compound; space group; system; functional; remark; result; observed
Y2ZnSn; P21/m; -; r²SCAN; -; "electric field gradient (EFG) V_zz at zinc nuclei 1.82 ×10²¹ V/m²; Zn-site field-gradient asymmetry parameter 0.73; magnitude of C_Q(Zn) 5.37 MHz; highest Zn NQR frequency 1.48 MHz; electric field gradient (EFG) V_zz at tin nuclei 3.04 ×10²¹ V/m²; Sn-site field-gradient asymmetry parameter 0.85"; -
Ni2TiSn; Fm-3m; -; r²SCAN; metallic, and in good metals electrons carry most of the heat; "K/μ 3.74; v_l 5.27 km s⁻¹; v_t 2.34 km s⁻¹; average elastic wave velocity v_m 2.64 km s⁻¹; Debye temp. 326 K; minimum lattice thermal conductivity 0.96 W/m-K"; Debye temperature 290 K (Heusler)
hexagonal YZrB4; P6/mmm, #191; neutral Zr antisite on the Y site, simulation box of 24 atoms; r²SCAN; -; electronic DOS in a window of about ±0.4 eV centered on the Fermi energy 0.178 states/eV per atom; -
Si2N2O; Cmc21; O on N's site next to interstitial H; HSE06; -; "E_bind (energy released on pairing) for E_F = E_v + E_g/2 1.71 eV; E_bind (energy released on pairing) for neutral defects 4.19 eV"; -